First-principles data

| Formula | Symmetry | Theory | Result |
|---|---|---|---|
| triclinic Ir1 Nb4 Ru5 | #2 | DFT (r2SCAN) | conventional cell volume (10 atoms) 154.4 Å³; volume per atom 15.44 Å³ |
| L10 FeNi2Ga | I4/mmm | DFT-PBEsol | cell volume 90.28 Å³; number of formula units Z 2 |
| triclinic Ga2 Mg4 Ni3 O10 | #2 | hybrid DFT (HSE06) | cell volume V 181.5 Å³; number of atoms in the cell 19 |
| tetragonal strontium disulfide | #140 | DFT (r2SCAN) | cell volume V 288.7 Å³; number of formula units Z 4; volume per atom 24.06 Å³ |
| TmS | Fm-3m | DFT (r2SCAN) | unit cell volume 158.1 Å³; number of atoms in the cell 8 |
| orthorhombic Au9 Mg11 Pd4 | #65 | DFT (r2SCAN) | volume of the unit cell 822.2 Å³; number of atoms in the cell 48; volume per atom 17.13 Å³ |
| tetragonal Mg2 Rh1 Zr1 | #139 | DFT-PBEsol | volume of the unit cell 305.2 Å³; number of formula units Z 4 |
| monoclinic Co1 Ni4 Pd1 | #12 | EAM (force field) | cell volume V 140.2 Å³; number of atoms in the cell 12 |
| monoclinic Bi1 K2 Sb1 Te4 | #12 | SevenNet-l3i5 (machine-learned potential) | cell volume V (16 atoms) 598.9 Å³ |
| cubic Ag2 Mg1 Sc1 | #225 | PET-OMAD-S (machine-learned potential) | cell volume 294.5 Å³; number of atoms in the cell 16 |
| monoclinic As1 O8 Sb1 V2 | #3 | PET-MAD-S 1.6 (machine-learned potential) | volume of the unit cell 193.8 Å³; number of formula units Z 1 |
| monoclinic Pt1 Ru2 | #12 | DFT-PBEsol | conventional cell volume (12 atoms) 166.6 Å³ |
| cubic Co2 Hf1 | #227 | DFT (LDA) | volume of the unit cell 300.4 Å³; number of atoms in the cell 24; volume per atom 12.52 Å³ |
| rock-salt SnAs | Fm-3m | SevenNet-0 (machine-learned potential) | unit cell volume (8 atoms) 198.0 Å³ |
| CGe2Si5 | I-42m | GFN1-xTB (tight binding) | unit cell volume (16 atoms) 306.4 Å³; volume per atom 19.15 Å³ |
| zirconium sulfocarbide MAX phase | - | DFT-PBEsol | unit cell volume (Z = 2) 120.2 Å³ |
| monoclinic Mo1 N3 Nb2 | #8 | DFT-PBEsol | unit cell volume (12 atoms) 124.7 Å³; volume per atom 10.39 Å³ |
| orthorhombic Ag1 As1 O4 Sr1 | #63 | r²SCANh | cell volume V 423.4 Å³; number of formula units Z 4; volume per atom 15.12 Å³ |
| tetragonal Mo1 O9 Re2 | #123 | CHGNet 0.3.0 (machine-learned potential) | unit cell volume (12 atoms) 166.1 Å³ |
| hexagonal Cu1 Hf2 N1 | #194 | DFT (r2SCAN) | volume of the conventional unit cell 119.0 Å³; number of formula units Z 2; volume per atom 14.88 Å³ |
| monoclinic Nb8 Ni3 Pd1 | #12 | hybrid DFT (HSE06) | unit cell volume (24 atoms) 374.4 Å³ |
| monoclinic yttrium oxide fluoride | #14 | DFT (r2SCAN) | cell volume 170.2 Å³; number of formula units Z 4; volume per atom 14.18 Å³ |
| Co2AgCu2 | R-3m | EAM (force field) | volume of the unit cell (hexagonal axes, 15 atoms) 192.5 Å³ |
| trigonal Cu2 S2 Sn1 | #164 | DFT (r2SCAN) | unit cell volume 90.55 Å³; number of atoms in the cell 5 |